sodium ruthenium osmium oxide Na2RuOsO6 in #14 by r²SCAN => net magnetization 0.00 μ_B/atom
C4H4CoN2O10V4 in P21/m by HSE06 => theoretical lowest direct bandgap 1.64 eV